DFT results

At the r²SCAN level, NaCdOF [P4/mmm] shows a ρ_calc of 5.58 g cm⁻³, an energy above the lowest-energy combination of other phases of 17 meV per atom and a cohesive energy Ec of 3.55 eV atom⁻¹.
At the r²SCAN level, CaMn4O8 [Cm, No. 8] shows a ρ_calc of 4.55 g cm⁻³, an energy above the lowest-energy combination of other phases of 10 meV per atom and a cohesive energy Ec of 5.18 eV atom⁻¹.
According to r²SCAN, Sr2TaMoO6 [I4/m, No. 87] has a ρ_calc of 6.99 g cm⁻³, an energy above the lowest-energy combination of other phases of 6 meV per atom and a cohesive energy Ec of 6.40 eV atom⁻¹.
According to r²SCAN, LaRu3Si2 [Imma] has a ρ_calc of 8.35 g cm⁻³, a cohesive energy Ec of 6.04 eV atom⁻¹ and a density of states at the Fermi energy of 0.74 per eV per atom.
According to PBEsol, Na7LiS4 [P-43m, No. 215] has a ρ_calc of 1.859 g cm⁻³, an average nearest-neighbor distance ⟨dNN⟩ of 2.752 Å, an a of 6.419 Å, a mean Li–neighbor distance (4 nearest neighbors) of 2.695 Å and a mean Na–neighbor distance (4 nearest neighbors) of 2.793 Å.
At the r2SCAN+rVV10 level, 3R-tantalum carbosulfide shows a ρ_calc of 9.12 g cm⁻³, a cohesive energy Ec of 7.19 eV atom⁻¹ and a density of states at the Fermi energy of 0.27 per eV per atom.
At the PBE level, CaIn2As2 [P6_3/mmc, No. 194] shows a ρ_calc of 5.04 g cm⁻³, an energy above the lowest-energy combination of other phases of -31 meV per atom, a cohesive energy Ec of 3.10 eV atom⁻¹ and a density of states at the Fermi energy of 0.008 per eV per atom.
At the r²SCAN level, NaMg2TcN4 [Pmn2_1, No. 31] shows a ρ_calc of 3.46 g cm⁻³, an energy above the lowest-energy combination of other phases of -38 meV per atom and a cohesive energy Ec of 4.38 eV atom⁻¹.
According to r2SCAN+U, Na11HgMo4F22 [P1, No. 1] has a ρ_calc of 3.74 g cm⁻³ and an energy above the lowest-energy combination of other phases of 63 meV per atom.
According to r²SCAN, niobium monosulfide [P-6m2, No. 187] has a ρ_calc of 6.64 g cm⁻³, an energy above the lowest-energy combination of other phases of 81 meV per atom, a cohesive energy Ec of 5.76 eV atom⁻¹ and a density of states at the Fermi energy of 0.63 per eV per atom.
According to r²SCAN, CaScS2 [R-3m, No. 166] has a ρ_calc of 3.10 g cm⁻³, an energy above the lowest-energy combination of other phases of 46 meV per atom and a density of states at the Fermi energy of 0.42 per eV per atom.
At the r2SCAN+rVV10 level, Na2CdSnS4 [P2/m, No. 10] shows a ρ_calc of 4.05 g cm⁻³, an energy above the lowest-energy combination of other phases of 17 meV per atom and a cohesive energy Ec of 3.39 eV atom⁻¹.
According to r2SCAN+U, CsMnF4 [P3, No. 143] has a ρ_calc of 3.41 g cm⁻³ and an energy above the lowest-energy combination of other phases of 36 meV per atom.
According to r²SCAN, Sc2Mo3Si4 [Pnma] has a ρ_calc of 5.82 g cm⁻³, an energy above the lowest-energy combination of other phases of -74 meV per atom, a cohesive energy Ec of 5.59 eV atom⁻¹ and a density of states at the Fermi energy of 0.26 per eV per atom.
According to r2SCAN+rVV10, BaBiO2I [C2/m] has a ρ_calc of 6.76 g cm⁻³ and a cohesive energy Ec of 4.43 eV atom⁻¹.
At the r²SCAN level, BiTe2 [P-3m1] shows a ρ_calc of 7.58 g cm⁻³, an energy above the lowest-energy combination of other phases of 136 meV per atom, a cohesive energy Ec of 2.36 eV atom⁻¹ and a density of states at the Fermi energy of 0.74 per eV per atom.
According to r²SCAN, platinum dioxide [Pnma, No. 62] has a ρ_calc of 11.13 g cm⁻³, an energy above the lowest-energy combination of other phases of 24 meV per atom and a cohesive energy Ec of 4.39 eV atom⁻¹. In experiments on PtO2 (P-3m1), the density is 10.2 g/cm³.
According to r²SCAN, SrEuRu4P4 [P4/mmm, No. 123] has a ρ_calc of 7.10 g cm⁻³, an energy above the lowest-energy combination of other phases of 2 meV per atom, a cohesive energy Ec of 5.33 eV atom⁻¹ and a density of states at the Fermi energy of 0.34 per eV per atom.
According to r2SCAN+rVV10, K2MoO4 [C2/m] has a ρ_calc of 3.21 g cm⁻³, an energy above the lowest-energy combination of other phases of -126 meV per atom and a cohesive energy Ec of 5.05 eV atom⁻¹. Experiment gives K2MoO4 (C2/m) a density of 3.105 g/cm³ (monoclinic, X-ray powder diffraction).
At the r²SCAN level, Mn9O8Cl2 [P1] shows a ρ_calc of 4.31 g cm⁻³, an energy above the lowest-energy combination of other phases of 70 meV per atom and a cohesive energy Ec of 4.65 eV atom⁻¹.
At the r²SCAN level, Li4Pd2HF [P3m1] shows a ρ_calc of 4.98 g cm⁻³, an energy above the lowest-energy combination of other phases of 27 meV per atom, a cohesive energy Ec of 3.31 eV atom⁻¹ and a density of states at the Fermi energy of 0.12 per eV per atom.
According to r2SCAN+rVV10, Ta4SiSb2I2 [C2/m, No. 12] has a ρ_calc of 8.81 g cm⁻³, an energy above the lowest-energy combination of other phases of 241 meV per atom, a cohesive energy Ec of 5.40 eV atom⁻¹ and a density of states at the Fermi energy of 0.35 per eV per atom.
According to r2SCAN+rVV10, Zn(OH)2 [P21] has a ρ_calc of 3.94 g cm⁻³ and a cohesive energy Ec of 3.69 eV atom⁻¹. In the lab, Zn(OH)2 (orthorhombic, P212121) shows a density of 3.05 g/cm³ (298 K).
According to r²SCAN, Y2Ta2Co15 [R-3m, No. 166] has a ρ_calc of 9.39 g cm⁻³, an energy above the lowest-energy combination of other phases of 51 meV per atom, a cohesive energy Ec of 5.06 eV atom⁻¹ and a density of states at the Fermi energy of 0.66 per eV per atom.
According to r2SCAN+U+rVV10, NaMnCl4 [P2_1/c, No. 14] has a ρ_calc of 2.63 g cm⁻³ and an energy above the lowest-energy combination of other phases of 19 meV per atom.
At the r²SCAN level, BiReO4(TeO3) [P21] shows a ρ_calc of 6.28 g cm⁻³, an energy above the lowest-energy combination of other phases of -14 meV per atom and a cohesive energy Ec of 4.66 eV atom⁻¹.
According to r2SCAN+rVV10, CsRbH2 [Fm-3m, No. 225] has a ρ_calc of 3.73 g cm⁻³, an energy above the lowest-energy combination of other phases of 25 meV per atom and a cohesive energy Ec of 1.83 eV atom⁻¹.
At the r²SCAN level, Ba3CaTi4O12 [I4mm] shows a ρ_calc of 5.42 g cm⁻³, an energy above the lowest-energy combination of other phases of 23 meV per atom and a cohesive energy Ec of 6.45 eV atom⁻¹.
According to r2SCAN+rVV10, potassium trithiostannate [Cmc2_1, No. 36] has a ρ_calc of 2.82 g cm⁻³, an energy above the lowest-energy combination of other phases of 32 meV per atom and a cohesive energy Ec of 3.49 eV atom⁻¹.
According to r2SCAN+rVV10, BaNi2Ge2 [Cmcm] has a ρ_calc of 6.59 g cm⁻³, an energy above the lowest-energy combination of other phases of -26 meV per atom, a cohesive energy Ec of 4.56 eV atom⁻¹ and a density of states at the Fermi energy of 0.32 per eV per atom.
According to r²SCAN, KFeAs2 [P2_1/m, No. 11] has a ρ_calc of 4.18 g cm⁻³, a cohesive energy Ec of 3.18 eV atom⁻¹ and a density of states at the Fermi energy of 0.19 per eV per atom.
According to r2SCAN+rVV10, antiperovskite Y3SnC has a ρ_calc of 5.71 g cm⁻³, a cohesive energy Ec of 5.65 eV atom⁻¹ and a density of states at the Fermi energy of 0.43 per eV per atom.